{"formula": "minyulite (KAl2(PO4)2F·4H2O)", "xc": "r2SCAN+rVV10", "nearest neighbours (H–O) [Å]": 0.98, "nearest neighbours (P–O) [Å]": 1.53, "nearest neighbours (Al–O) [Å]": 1.80, "nearest neighbours (Al–F) [Å]": 1.85, "nearest neighbours (K–O) [Å]": 2.80}
{"formula": "rhombohedral K3Na3AsP2H3", "sg": "R3", "xc": "r2SCAN meta-GGA", "transverse speed of sound in a polycrystal [km/s]": 2.189, "elastic Debye temperature [K]": 254.0}
{"formula": "orthorhombic calcium nitride (Ca3N2)", "sg": "Pbcn", "xc": "r2SCAN with spin–orbit coupling", "valence spin splitting [meV]": 0.00, "valence spin splitting coefficient α [eV Å]": 0.00, "conduction spin splitting [meV]": 0.00, "conduction spin splitting coefficient α [eV Å]": 0.00}
{"formula": "monoclinic Fe5Pd2Pt5", "sg": "C2/m", "xc": "r2SCAN meta-GGA", "site moments (Pd) [μB]": 0.23}